DFT results

r2SCAN predicts that AlF3 (Cmcm) has an energy above the hull (EAH) of 8 meV/atom, an E<sub>coh</sub> of 5.42 eV/atom and a ρ<sub>calc</sub> of 2.86 g/cm^3. In the lab, AlF3 (R-3c) shows a cohesive energy of 510 kcal/mol (298 K) and a density of 3.2 g/cm³.
r2SCAN predicts that Ba3CaNp2O9 (C2/m) has an energy above the hull (EAH) of 45 meV/atom, an E<sub>coh</sub> of 6.14 eV/atom, a ρ<sub>calc</sub> of 7.14 g/cm^3 and a formation enthalpy with spin-orbit coupling of -3.329 eV/atom.
r2SCAN predicts that Ba4PdO6 (R-3c) has an energy above the hull (EAH) of 0.0 meV/atom, an E<sub>coh</sub> of 4.98 eV/atom and a ρ<sub>calc</sub> of 6.51 g/cm^3.
r²SCAN+U predicts that Cu<sub>2</sub>MnCl<sub>4</sub> (Cmmm) has an energy above the hull (EAH) of 51 meV/atom and a ρ<sub>calc</sub> of 3.75 g/cm^3.
r2SCAN predicts that La<sub>2</sub>Ta<sub>3</sub>O<sub>8</sub>S<sub>2</sub> (Pnnm) has an energy above the hull (EAH) of 0.0 meV/atom, an E<sub>coh</sub> of 7.12 eV/atom, a ρ<sub>calc</sub> of 7.51 g/cm^3 and a formation enthalpy with spin-orbit coupling of -3.096 eV/atom.
r2SCAN predicts that Zn<sub>2</sub>(PO<sub>4</sub>)F (C2/c) has an energy above the hull (EAH) of 0.0 meV/atom, an E<sub>coh</sub> of 4.57 eV/atom and a ρ<sub>calc</sub> of 4.63 g/cm^3.
r2SCAN predicts that Na4TeO5 (P-1) has an energy above the hull (EAH) of 0.0 meV/atom, an E<sub>coh</sub> of 3.78 eV/atom, a ρ<sub>calc</sub> of 4.10 g/cm^3 and a formation enthalpy with spin-orbit coupling of -1.692 eV/atom.
r²SCAN+rVV10 gives KTl2RuCl6 (Pmmn) an energy above the hull (EAH) of 52 meV/atom, an E<sub>coh</sub> of 3.28 eV/atom, a ρ<sub>calc</sub> of 4.29 g/cm^3 and a formation enthalpy with spin-orbit coupling of -1.222 eV/atom.
r²SCAN+rVV10 predicts that PdB<sub>2</sub>S<sub>4</sub>O<sub>16</sub> (P-1) has an energy above the hull (EAH) of 6 meV/atom, an E<sub>coh</sub> of 4.75 eV/atom and a ρ<sub>calc</sub> of 3.03 g/cm^3.
r²SCAN+rVV10 gives (NO<sub>2</sub>)ClO<sub>4</sub> (C2/c) an energy above the hull (EAH) of 123 meV/atom, an E<sub>coh</sub> of 2.92 eV/atom and a ρ<sub>calc</sub> of 2.39 g/cm^3. Experiment gives it a density of 2.23 g/cm³ (monoclinic).
r²SCAN+U+rVV10 gives InGaTiF<sub>6</sub> (C2) an energy above the hull (EAH) of 172 meV/atom and a ρ<sub>calc</sub> of 3.66 g/cm^3.
r²SCAN+U gives FeAs<sub>3</sub>O<sub>9</sub> (Cc) an energy above the hull (EAH) of 23 meV/atom and a ρ<sub>calc</sub> of 3.94 g/cm^3.
r2SCAN gives Ag<sub>3</sub>CuF<sub>6</sub> (P2<sub>1</sub>/c) an energy above the hull (EAH) of 0.0 meV/atom, an E<sub>coh</sub> of 3.22 eV/atom and a ρ<sub>calc</sub> of 6.21 g/cm^3.
r²SCAN+rVV10 gives Cs<sub>2</sub>GaTiS<sub>4</sub> (Fddd) an energy above the hull (EAH) of 100 meV/atom, an E<sub>coh</sub> of 4.11 eV/atom and a ρ<sub>calc</sub> of 3.42 g/cm^3.
r²SCAN+U gives ScV<sub>2</sub>O<sub>6</sub> (Cm) an energy above the hull (EAH) of 54 meV/atom and a ρ<sub>calc</sub> of 3.99 g/cm^3.
r2SCAN gives BiGaO2S (P4mm) an energy above the hull (EAH) of 73 meV/atom, an E<sub>coh</sub> of 4.09 eV/atom, a ρ<sub>calc</sub> of 7.05 g/cm^3 and a formation enthalpy with spin-orbit coupling of -1.249 eV/atom.
r²SCAN+rVV10 predicts that C14H12N4O5 (P-1) has an energy above the hull (EAH) of 441 meV/atom, an E<sub>coh</sub> of 4.92 eV/atom and a ρ<sub>calc</sub> of 1.57 g/cm^3.
r2SCAN predicts that Rb<sub>2</sub>IrO<sub>2</sub>F<sub>4</sub> (C2/m) has an energy above the hull (EAH) of 25 meV/atom, an E<sub>coh</sub> of 3.97 eV/atom, a ρ<sub>calc</sub> of 5.30 g/cm^3, a formation enthalpy with spin-orbit coupling of -2.008 eV/atom and a cohesive energy with SOC of 3.91 eV/atom.
r²SCAN+rVV10 gives KCmNb6Cl18 (R3) an energy above the hull (EAH) of 0.0 meV/atom, an E<sub>coh</sub> of 4.50 eV/atom, a ρ<sub>calc</sub> of 3.89 g/cm^3, a net magnetic moment of 7 μB per formula unit and a formation enthalpy with spin-orbit coupling of -1.830 eV/atom.
r2SCAN gives Ba<sub>2</sub>GdO<sub>3</sub>Br (P4/nmm) an energy above the hull (EAH) of 5 meV/atom, an E<sub>coh</sub> of 5.67 eV/atom and a ρ<sub>calc</sub> of 6.10 g/cm^3.
r2SCAN predicts that Sr<sub>2</sub>CmNbO<sub>6</sub> (P2<sub>1</sub>/c) has an energy above the hull (EAH) of 0.0 meV/atom, an E<sub>coh</sub> of 6.35 eV/atom, a ρ<sub>calc</sub> of 6.94 g/cm^3, a net magnetic moment of 0.00 μB per formula unit and a formation enthalpy with spin-orbit coupling of -3.262 eV/atom.
r²SCAN+rVV10 predicts that C<sub>17</sub>H<sub>15</sub>BrN<sub>2</sub>O<sub>2</sub> (P-1) has an energy above the hull (EAH) of 244 meV/atom, an E<sub>coh</sub> of 5.04 eV/atom and a ρ<sub>calc</sub> of 1.61 g/cm^3.
r²SCAN+rVV10 gives Na8Bi2Se (Immm) an energy above the hull (EAH) of 31 meV/atom, an E<sub>coh</sub> of 2.20 eV/atom, a ρ<sub>calc</sub> of 3.75 g/cm^3 and a formation enthalpy with spin-orbit coupling of -0.661 eV/atom.
r2SCAN predicts that Cs4EuMg3F12 (R-3m) has an energy above the hull (EAH) of 0.0 meV/atom, an E<sub>coh</sub> of 4.57 eV/atom and a ρ<sub>calc</sub> of 4.64 g/cm^3.